Computed values

- ReB2-type ruthenium diboride (P6₃/mmc), B_Ru–Ru_B double antisite, charge: 0: r²SCAN energy cost of swapping two nearby atoms 4.69 eV
- InSiTe (R-3m), In and Si on each other's sites, charge: 0: r2SCAN+rVV10 energy cost of swapping two nearby atoms 0.27 eV
- LaPdSb2 (P4/nmm), Pd and Sb on each other's sites, charge: 0: r2SCAN+rVV10 energy cost of swapping two nearby atoms 1.95 eV
- monoclinic FeTm₃Si₃ (C2/m), Fe_Si–Si_Fe double antisite, charge: 0: r²SCAN energy cost of swapping two nearby atoms 1.79 eV
- rhombohedral Fe₂MgCu₃O₈ (R3̄m), Cu_Fe–Fe_Cu double antisite, charge: 0: r2SCAN+U energy cost of swapping two nearby atoms 0.14 eV
- triclinic AlGa₇O₁₂ (P1̄), Al_Ga–Ga_Al double antisite, charge: 0: r²SCAN energy cost of swapping two nearby atoms 0.03 eV
- Bi4GeTe7 (P-3m1), Bi and Ge on each other's sites, charge: 0: r2SCAN+rVV10 energy cost of swapping two nearby atoms 0.11 eV